Calculated properties

r2SCAN+U+rVV10 gives FeGe2F6 in C2/c an E_hull of 155 meV/atom and a density ρ of 4.07 g/cm³.
r2SCAN+rVV10 predicts that triclinic C₆H₁₀CuN₂O₆S in P1̄, no. 2 has a V_zz(Cu) of -16.9 ×10²¹ V/m², an asymmetry parameter η of the Cu EFG tensor of 0.01, a Cu NQCC (absolute value) of 89.8 MHz, a highest pure quadrupole resonance frequency of copper of 44.9 MHz, a V_zz(S) of -23.1 ×10²¹ V/m² and an asymmetry parameter η of the S EFG tensor of 0.80.